Compound  Space group  Theory  Remark  Result
Er2RuAu3Sn2  P-4m2  HSE06  another spin order may be lower  magnetic moment 7.30 μB per formula unit
PbBiTcO7  No. 147  r2SCAN+rVV10  -  magnetic moment 0.00 μB/formula unit
CoPt5Cu4  No. 123  LDA  -  M_tot 2.61 μB per formula unit
CdCl2-type NiCl2  R-3m  r2SCAN  in its own antiferromagnetic order  net moment per formula unit 0.00 μB
Y4Rh  No. 6  r2SCAN  -  magnetic moment 0.91 μB/formula unit
K3MnH6  No. 225  r2SCAN  -  M_tot 0.00 μB per formula unit
LiMg2IO6  No. 146  PBE  -  magnetic moment per formula unit 0.00 μB
Fr2MnF6  No. 225  r2SCAN+U  -  magnetic moment 3.00 μB/formula unit
PtSnS2  No. 63  r2SCAN+rVV10  -  total spin moment 0.00 μB/formula unit
CoRh2Pd  No. 119  r2SCAN  another spin order may be lower  total spin moment 4.63 μB/formula unit
CaMnBrCl5  P1  HSE06  another spin order may be lower  magnetic moment per formula unit 3.00 μB
Cs2MnI6O18  No. 148  r2SCAN  another spin order may be lower  net moment 3.00 μB/formula unit